compound & symmetry & case & method & remark & result \\
\hline
Ir8Ni & I4/mmm & - & PBEsol+SOC & - & resistivity temperature coefficient α at 300 K 0.36 % per K; electrical resistivity at 77 K 2.8 μΩ cm; lowest 8 nm nanowire resistivity among the three axes at 300 K 26 μΩ cm; current-weighted electron mean free path at 300 K 4.2 nm; Drude scattering time τ at 300 K 9.3 fs; electronic part of the thermal conductivity at 300 K derived from the electrical resistivity via the W–F law 39 W/(m K) \\
CrGaO6Te & P42nm & - & DFT (r2SCAN) & - & volume 10.4 Å^3/atom \\
CdMoO6P & P21/c & - & r2SCAN+U & - & average Bader charge of Cd 1.46 e; average Bader charge of Mo 2.66 e; average Bader charge of P 3.89 e; average Bader charge of O -1.33 e \\
O4TaTi & I41md & - & r2SCAN+U & - & first-order pressure coefficient of the electronic gap -18.4 meV/GPa; theoretical ∂E_g/∂(ln V) 4.14 eV; theoretical direct band gap deformation potential ∂E_g,dir/∂ln V 4.08 eV; logarithmic volume derivative of the magnetic moment 0.28; bulk modulus under hydrostatic loading 225 GPa \\
PbS4Tm2 & Pnma & - & DFT (r2SCAN) & 4f levels left out & energy above the ground-state hull 0.0 meV atom⁻¹; density 6.71 g/cm^3; ΔH_f (incl. SOC) -1.880 eV atom⁻¹ \\
ZrTaAlC & P63mc & - & DFT (r2SCAN) & - & theoretical band gap 0.00 eV \\
Er2Mg2Ru & I4/mmm & (103) surface, ending in half a plane of Ru over Er & DFT (r2SCAN) & - & outward displacement of the outermost Ru atoms relative to the slab centre -0.52 angstrom \\
O7Si2V2 & Fd-3m & - & r2SCAN+U & - & energy above the ground-state hull 75 meV atom⁻¹; density 4.72 g/cm^3 \\
Sr2Pd5As2 & P4/mmm & - & DFT (r2SCAN) & - & plasma energy ħω_p 4.10 eV; √⟨v_F²⟩ 5.78 ×10⁵ m/s; ρλ 17.7 ×10⁻¹⁶ Ω m²; ħω_p,min 4.08 eV; maximum plasma energy ħω_p 4.10 eV; ρλ along the most favorable axis 17.4 ×10⁻¹⁶ Ω m² \\
Cs6Po2Se & Immm & - & r2SCAN+rVV10 & - & Cs 5p orbital occupancy per atom 6.0; Cs 5p-band center vs. VBM (occupied states) -8.66 eV; Po 6p orbital occupancy per atom 5.3; Po 6p-band center vs. VBM (occupied states) -0.27 eV; Se 4p orbital occupancy per atom 5.4; Se 4p-band center vs. VBM (occupied states) -0.42 eV \\
C3H8CoN2O6 & P212121 & - & r2SCAN+U+rVV10 shifted to the HSE06 gap & - & refractive index at 589 nm for light polarized along a 1.56; n_b(589 nm) 1.59; RI at 589 nm (along c) 1.59 \\
AgInLa2S5 & Cmc21 & - & DFT (r2SCAN) & signs depend on the cell's orientation & electro-optic coefficient r51 -1.59 pm/V; electro-optic coefficient r23 -1.00 pm/V; electro-optic coefficient r13 -0.99 pm/V; electro-optic coefficient r33 0.23 pm/V; electro-optic coefficient r42 0.01 pm/V \\
In3MgO & Pm-3m & - & hybrid DFT (HSE06) & - & DOS within ~0.4 eV of E_F 0.376 states/eV per atom; highest phonon frequency at q = 0 for the cell used in the calculation 232.3 1/cm \\
Fe6SiGe & P-4m2 & 2 + 2 superlattice & DFT (PBEsol) & - & density 8.000 g/cm^3; avg. NN distance r_NN 2.300 angstrom; a 4.488 angstrom; lattice parameter c 8.980 angstrom; average nearest-neighbor distance around Si (CN = 12) 2.496 angstrom; average nearest-neighbor distance around Ge (CN = 12) 2.523 angstrom \\
MoSSe & P-6m2 & T/K = 300 & r2SCAN+rVV10 & - & median mean free path of heat-carrying phonons 150 nm; median v_g (heat carriers) 3.3 km/s; median relaxation time of heat-carrying phonons 34 ps \\
Cs2ZnFe3F12 & C2/m & - & r2SCAN+U & - & magnitude of the Zn quadrupole coupling constant 7.60 MHz; highest Zn NQR frequency 2.22 MHz \\
BeP4Si2Zn & I-4 & Ni substituting for Zn & r2SCAN with HSE06 band edges & - & ZPL energy for hole capture by the -1 charge state 1.19 eV; Franck–Condon shift for hole capture at charge -1 0.13 eV; average phonon energy for hole capture in charge state -1 39 meV; lower bound on the Huang–Rhys factor S for hole capture in charge state -1 3.2; classical barrier height E_b for nonradiative h⁺ capture at q = -1 2.27 eV; vertical emission energy for radiative hole capture by the -1 state 1.07 eV \\
langasite-type Ge2La3O14SbZn3 & - & - & DFT (r2SCAN) & - & La 5d orbital occupancy per atom 1.1; La 5d-band center vs. VBM (occupied states) -2.69 eV; La 4f orbital occupancy per atom 0.2; La 4f-band center vs. VBM (occupied states) -1.83 eV; Zn 3d orbital occupancy per atom 9.9; Zn 3d-band center vs. VBM (occupied states) -3.86 eV \\
Ca2Pt3CuSn4 & P-4m2 & - & DFT (r2SCAN) & - & resistivity–mean free path product along the worst axis 34.8 ×10⁻¹⁶ Ω m² \\
Ba3NbO8Sr3 & R-3m & - & DFT (r2SCAN) & - & elastic stiffness constant C11 127 GPa; elastic stiffness constant C12 39.5 GPa; elastic stiffness constant C13 52.8 GPa; elastic stiffness constant C33 157 GPa; elastic stiffness constant C44 41.6 GPa; elastic stiffness constant C14 -2.0 GPa \\
Ag2Ga2STe3 & P1 & P1 order with 58% unlike pairs & DFT (PBEsol) & - & formation energy from the elements -0.23 eV atom⁻¹ \\
Nb3Mo4 & R-3 & - & DFT (r2SCAN) & - & ratio of absorption cross-section to particle volume for a small sphere suspended in water at wavelengths of 400 to 700 nm 11 μm²/μm³; ratio of absorption cross-section to particle volume for a small sphere suspended in water at wavelengths of 700 to 1350 nm 3.7 μm²/μm³ \\
Na2TlOsBr8 & P2/m & - & r2SCAN+rVV10 & - & hole effective mass m_h* at 5° to the [10−1] axis 4.1 m_e; hole effective mass m_h* at 4° to the [101] axis 7.9 m_e; hole effective mass along the b axis 15 m_e \\
MgCu2Al & Fm-3m & - & DFT (r2SCAN) & - & plasma energy ħω_p 7.79 eV; √⟨v_F²⟩ 12.1 ×10⁵ m/s; ρλ 10.1 ×10⁻¹⁶ Ω m² \\
SrSn(PO4)2 & P-3 & - & DFT (r2SCAN) & - & density of states effective mass for electrons 0.62 m_e; 300 K effective density of conduction-band states N_C 1.2e+19 cm^-3; energy separation to the next conduction band 3.28 eV; hole mass 2.7 m_e; effective hole mass for density of states calculations 5.0 m_e; valence-band effective DOS at 300 K 2.8e+20 cm^-3 \\
Ba8In8O19 & Cm & - & PBE0 & - & magnetic moment per atom 0.00 μB/atom \\
Hf8CoSi3 & P422 & - & DFT (r2SCAN) & - & theoretical band gap 0.00 eV \\
F7Pm2Rb & Cmmm & - & DFT (r2SCAN) & - & density of states effective mass for electrons 0.60 m_e; 300 K effective density of conduction-band states N_C 1.2e+19 cm^-3; energy separation to the next conduction band 1.15 eV; hole mass 4.6 m_e; effective hole mass for density of states calculations 14 m_e; valence-band effective DOS at 300 K 1.4e+21 cm^-3 \\
FeNi8 & I4/mmm & - & DFT (r2SCAN) & - & shear modulus G 108 GPa; E 279 GPa \\
Pd3Te & I-4 & - & DFT (r2SCAN) & - & formation energy from the elements -0.25 eV atom⁻¹ \\
BaBi2Ca2 & P-3m1 & - & r2SCAN+rVV10 & - & specific isochoric heat capacity c_v at T = 298 K 0.191 kJ/(kg K) \\
AlCuIrTi & F-43m & - & DFT (r2SCAN) & - & formation energy from the elements -0.72 eV atom⁻¹ \\